First-principles data

MgSi in Pnma, no. 62 / vdW-DF-cx / cell volume V 153.8 Å³ / number of atoms in the cell 8
Y₅InSe₄ in I4/m, no. 87 / r2SCAN+rVV10 / cell volume V (20 atoms) 498.8 Å³
PbThSe in I4/mmm, no. 139 / r2SCAN / cell volume 663.6 Å³ / number of atoms in the cell 24 / volume per atom 27.65 Å³
Ag2Al2SeS3 in C2 / MS2 / unit cell volume 348.8 Å³ / number of formula units Z 2